First-principles data

K6OS2 (space group No. 164) | MACE-MPA-0 (machine-learned potential) | compression modulus 22 GPa
diamond-cubic Ge (space group Fd-3m), P on Ge's site next to a vacancy of Ge | r²SCAN | (0/-1) level relative to the valence band maximum 0.05 eV | (-1/-2) level relative to the valence band maximum 0.26 eV | (-2/-3) level relative to the valence band maximum 0.47 eV
(110) Mg2InGa4 surface (space group No. 139) | r²SCAN | WF 3.83 eV
Tl3Sm2BiSe6 (space group C2/m) | HSE (remark: 4f levels left out) | calculated VBM–CBM gap 1.19 eV
TiNb6Au (space group Amm2) | r²SCAN | density of states at the Fermi energy 0.77 per eV per atom
Co73B22P5 glass | r²SCAN (remark: a learned potential made the glass) | gravimetric density 8.120 g/cc | mean number of nearest neighbours 12.035 | mean nearest-neighbour bond distance 2.377 Å | energy of formation from the elements -0.023 eV atom⁻¹
La8RuAu2 (space group No. 12) | r²SCAN | electron occupation of the 5d subshell per gold atom 9.5 | centroid of the occupied Au 5d PDOS (E_F = 0) -4.90 eV
A-type Y2O3 (space group No. 164), T/K = 300 | r²SCAN | upper cut-off frequency enclosing 50% of the integrated spectral thermal conductivity κ(ω) for 100 nm grains 111 1/cm | upper cut-off frequency enclosing 90% of the integrated spectral thermal conductivity κ(ω) for 100 nm grains 366 1/cm
K3Pt2O4 (space group No. 63) | r²SCAN | K phonon band center 132 1/cm | Pt phonon band center 144 1/cm | O phonon band center 406 1/cm
Bi2Ni2S5 (space group P-3) | r2SCAN+rVV10 | E_form -0.37 eV atom⁻¹
Mg5Al2Te8 (space group No. 119) | HSE | calculated VBM–CBM gap 2.26 eV
Sr3Pt4Al4 (space group No. 63) | r²SCAN | E_form -0.98 eV atom⁻¹
ScCd3 (space group No. 194) | r²SCAN | free-carrier plasma energy without interband screening 4.48 eV | lowest volume plasmon energy E_p 9.59 eV | LSPR quality factor −ε′/ε″ (λ = 633 nm) 0.36 | absorptance averaged over the solar spectrum in the opaque limit 38 % | fraction of daylight transmitted by a 10-nm-thick film 31 % | width of the energy range where the principal components of Re ε differ in sign 0.00 eV
ZrSnPtS6 (space group No. 156), -0.5% isotropic strain within the (0001) plane | LDA | calculated VBM–CBM gap 0.60 eV
amorphous Al2O3-Y2O3-HfO2-TiO2 (28.6 mol% HfO2, 21.1 mol% TiO2 and 17.3 mol% Y2O3, balance Al2O3) | r2SCAN+rVV10 (remark: a learned potential made the glass) | constant-volume specific heat (harmonic approximation, 500 K) 0.581 kJ/(kg K) | constant-volume specific heat (harmonic approximation, 600 K) 0.605 kJ/(kg K)
Pb3(SeO3)2Cl2 (space group No. 15) | r²SCAN | mean atoms-in-molecules (AIM) basin volume for Pb 21.8 Å³ | mean atoms-in-molecules (AIM) basin volume for Se 15.9 Å³ | mean atoms-in-molecules (AIM) basin volume for Cl 31.1 Å³ | mean atoms-in-molecules (AIM) basin volume for O 14.7 Å³
LaV2O6(IO3) (space group No. 57), Va_O, crystallographic site 4d, (x, y, z) = (0.48, 1.0, 0.25) | r2SCAN with HSE06 band edges | no. of unpaired electrons for defect charge +2 0.00 | no. of unpaired electrons for defect charge +1 1 | no. of unpaired electrons for defect charge 0 0.00 | no. of unpaired electrons for defect charge -1 1
monoclinic Ga2O3, O_i–Ti_Ga center | HSE | association energy for Ti_Ga^{+1} + O_i^{+1} ⇌ (Ti_Ga-O_i)^{+2} (positive = bound) -0.50 eV | association energy for Ti_Ga^{+1} + O_i^{0} ⇌ (Ti_Ga-O_i)^{+1} (positive = bound) 0.25 eV | association energy for Ti_Ga^{+1} + O_i^{-2} ⇌ (Ti_Ga-O_i)^{-1} (positive = bound) 1.95 eV
LiUO2(PO4)·4H2O (space group P4/n) | r2SCAN+rVV10 | specific heat c_v at 298 K 0.651 kJ/(kg K)
AgAlP2S6 (space group No. 43), Cl_S, Wyckoff position 16b at (0.03, 0.27, 0.66), most favourable chemical potential limit for the defect | r2SCAN with HSE06 band edges | defect formation energy ΔH_D,q (q = +1, E_F = E_V) -0.22 eV | defect formation energy ΔH_D,q (q = -1, E_F = E_V) 2.83 eV
amorphous Hf85La15 oxynitride with 38% N | r2SCAN with HSE06's shift (remark: a learned potential made the glass) | calculated optical gap E_opt from Tauc extrapolation 3.597 eV | n(633 nm) 2.373
Ti4BeN2 (space group No. 63) | PBEsol+DMFT at 600 K with a fixed double counting, paramagnetic | DMFT spectral gap in the paramagnetic state 0.0 eV | DMFT mass enhancement 1.17 | Sommerfeld constant per formula unit calculated within DMFT 7.4 mJ/(mol K²) | largest instantaneous local magnetic moment along one axis from DMFT 1.60 Bohr magnetons | largest dynamically screened local magnetic moment along a single axis in the paramagnetic phase (DMFT) 0.12 Bohr magnetons
BaCaSnSb2 (space group No. 36) | r2SCAN+rVV10 | first-order pressure coefficient of the electronic gap -19.8 meV/GPa | calculated volumetric deformation potential of the energy gap 0.63 eV | calculated slope of the minimum direct gap vs. ln(V/V_0) 0.58 eV | inverse volume compressibility 31.6 GPa
vacancy-ordered double perovskite K2SnCl6 (space group No. 225) | r2SCAN+rVV10 shifted to the HSE06 gap | energy at which direct absorption first reaches 10 per micrometre 5.05 eV | linear absorption coefficient (direct transitions, 589 nm) 0.00 per μm | photovoltaic efficiency limit of a 0.5 μm film from direct optical transitions 0.0 %
CaTi4O9 (space group No. 85), T/K = 300 | r²SCAN | lattice contribution to the thermal conductivity along a within one grain of size 100 nm 4.7 W/mK | single-grain lattice thermal conductivity κ_l (b axis, 100 nm grain) 4.7 W/mK | c-axis lattice thermal conductivity of a single 100 nm grain 3.2 W/mK
BaTe3 (space group Pmm2) | r2SCAN+rVV10 | CIELAB lightness 57 | colour parameter a* 7 | CIELAB yellow-blue coordinate b* -6 | CIELAB chroma C* 9
Sc3Cu2Au (space group No. 123) | r²SCAN | ħω_p 5.08 eV | v_F,rms 5.34 ×10⁵ m/s | product of resistivity and mean free path 10.7 ×10⁻¹⁶ Ω m² | ħω_p,min 4.48 eV | maximum plasma frequency 5.36 eV | figure of merit ρλ along the optimal transport axis 9.25 ×10⁻¹⁶ Ω m²
BiCuO2 (space group No. 11) | r2SCAN+rVV10 and r2SCAN | electron Fröhlich parameter α_e 1.37 | electron polaron binding energy 52 meV | electron polaron effective mass 0.55 m₀ | Fröhlich coupling constant α for holes 2.69 | polaron binding energy E_p (holes) 104 meV | m* (hole polaron) 2.9 m₀
Sr2CmNbO6 (space group No. 14) | r²SCAN | shortest Nb–O bond length 2.00 Å | minimum Cm–O interatomic distance 2.32 Å | shortest Sr–O bond length 2.50 Å
Ga7P4AsSb2 (space group No. 8), Vac_Ga^{0} (site 3 of 7), calculated in a cell of 28 atoms | r²SCAN | average outward breathing displacement of the defect's nearest neighbours -0.375 Å | maximum atomic displacement in the host lattice 1.267 Å
Hg5ZnS5Te (space group Cm) | HSE | calculated VBM–CBM gap 0.68 eV
LaC6N9 (space group No. 63) | r²SCAN | E_form -0.04 eV atom⁻¹